Task: estimate the DFT (r2SCAN) result for Pt9YSr2 (#166).
Answer: unscreened Drude plasma frequency ħω_p 3.51 eV, minimum unscreened ħω_p over polarizations 2.74 eV, plasmonic quality factor −ε_1/ε_2 at 633 nm 0.41, solar absorptivity of the opaque material 37 %, T_vis of a 10 nm film 24 % and hyperbolic spectral bandwidth Δ(ħω) 0.00 eV

Q: What does r2SCAN+rVV10 give for SnBiTe2 (#63)?
A: The interband ε_2 at 0.5 eV is 83, the interband ε_2 at 0.75 eV is 48, the interband ε_2 at 1 eV is 43, the interband ε_2 at 1.25 eV is 41, the interband ε_2 at 1.5 eV is 37 and the interband ε_2 at 2 eV is 37.